| Crystal | Space group | Method | Conventional cell volume [Å³] | Number of formula units Z |
|---|---|---|---|---|
| Zr6ZnBi2 | P-62m | WC | 198.5 | 1 |